DFT results

alpha-MoSi₂
functional: r2SCAN
dω/dP of the highest-frequency phonon: 2.7 cm-1/GPa
mode Grüneisen parameter γ of the highest optical phonon: 1.33
minimum mode Grüneisen parameter γ_min (ω ≥ 50 cm-1): 1.33
B0: 218 GPa
experiment: bulk modulus 193.5 GPa (tetragonal, sample density 6.041 g/cm3, about 97% dense)

triclinic Cs₂LiNbS₄ in P1̄
functional: r²SCAN+rVV10
dω/dP of the highest-frequency phonon: 7.3 cm-1/GPa
mode Grüneisen parameter γ of the highest optical phonon: 0.31
minimum mode Grüneisen parameter γ_min (ω ≥ 50 cm-1): 0.0
B0: 20 GPa